The Mössbauer hyperfine parameters of 119Sn in hexagonal HoIrSn (#189) was studied in r2SCAN meta-GGA, where its Sn isomer shift relative to CaSnO3 or SnO2 equals 1.61 mm/s, its Sn Mössbauer ΔE_Q equals 0.36 mm/s, its Sn-site V_zz equals -3.87 ×10²¹ V/m² and its EFG asymmetry (Sn) equals 0.92.
Within r2SCAN meta-GGA, tetragonal Ni2CuB2 (#127) is found to have a maximum ρλ over the transport axes of 14.4 ×10⁻¹⁶ Ω m².
Within r2SCAN meta-GGA, orthorhombic Nd2WO6 (neodymium oxytungstate) (#19) (T = 300 K) is found to have a 100 × F_cubic/F_harmonic at classical thermal displacements of 15, a four-phonon share of heat-carrying phonon scattering in per cent of 4 and a percentage contribution of tunneling to thermal conductivity of 13.
Within r2SCAN+rVV10, monoclinic Ti2SeS3 (#6) is found to have a formation energy of -1.5 eV per atom.